Computed values

compound; space group; system; functional; remark; result
Ni6Ga4AlIn; I4/mmm; -; rMS-RPBEl; -; mean density of states in a window of roughly ±0.4 eV centred on E_F 0.432 states/eV per atom
Mg2Ge3ZnS6; P2/m; -; r2SCAN+rVV10; -; mean density of states in a window of roughly ±0.4 eV centred on E_F 0.039 states/eV per atom
Cu3P; P63cm; -; TASK; -; mean density of states in a window of roughly ±0.4 eV centred on E_F 0.110 states/eV per atom
Mn2Ge; #194; ferromagnetic; HSE06; -; "mean density of states in a window of roughly ±0.4 eV centred on E_F 0.323 states/eV per atom; spin polarization ratio near the Fermi energy -27.30 %; largest on-site spin moment 3.506 μ_B"
Fe8Co3Pt2Ni3; #38; +1.6% (100) biaxial strain; PBEsol; -; "mean density of states in a window of roughly ±0.4 eV centred on E_F 1.018 states/eV per atom; spin polarization ratio near the Fermi energy -40.35 %; largest on-site spin moment 2.702 μ_B; strain-induced change in total energy 6.483 meV atom⁻¹; direction-averaged in-plane stress σ_ip (positive for tension) 5.502 GPa"
HfCoPdIn; #216; -; BEEF-vdW; -; mean density of states in a window of roughly ±0.4 eV centred on E_F 0.700 states/eV per atom
rock-salt TaC; Fm-3m; Cr substituting for Ta, 1 in 16; PBEsol; -; "mean density of states in a window of roughly ±0.4 eV centred on E_F 0.352 states/eV per atom; spin polarization ratio near the Fermi energy 7.31 %; largest on-site spin moment 1.541 μ_B"
Sr2PdGa3; #187; -; vdW-DF2; -; mean density of states in a window of roughly ±0.4 eV centred on E_F 0.635 states/eV per atom
MgCu2SnTe4; P-42m; -; LDA; doubtful: the average over energy may be far from the value at the Fermi level itself, and can even change the other way; mean density of states in a window of roughly ±0.4 eV centred on E_F 0.258 states/eV per atom
Mg2B; #12; S(B), 1 out of 18; r²SCAN; -; mean density of states in a window of roughly ±0.4 eV centred on E_F 0.278 states/eV per atom
TiIrPt2; #123; -; r2SCAN+rVV10; -; mean density of states in a window of roughly ±0.4 eV centred on E_F 0.485 states/eV per atom
Sr2ScPd7P3; I-4m2; Y substituting for Sr, 1 in 4; HSE12s; -; mean density of states in a window of roughly ±0.4 eV centred on E_F 0.290 states/eV per atom
MgIr2O6; P42/mnm; neutral Mg vacancy, 36-atom cell; HSEsol; -; mean density of states in a window of roughly ±0.4 eV centred on E_F 0.286 states/eV per atom
HfWMn4; P-3m1; -; vdW-DF3-opt1; -; mean density of states in a window of roughly ±0.4 eV centred on E_F 1.348 states/eV per atom
ordered CaAg4Zn0.5Hg0.5; #187; -; PBEsol; -; "mean density of states in a window of roughly ±0.4 eV centred on E_F 0.379 states/eV per atom; Voigt–Reuss–Hill shear modulus 30.89 GPa; Young's modulus (Voigt–Reuss–Hill average) 82.17 GPa; C11 118.2 GPa; C12 56.02 GPa; C13 58.09 GPa"
Ca2PtGaO6; R-3; -; r²SCAN; -; "mean density of states in a window of roughly ±0.4 eV centred on E_F 0.466 states/eV per atom; Γ-point frequency of the computational cell's topmost phonon branch 742.5 cm^-1"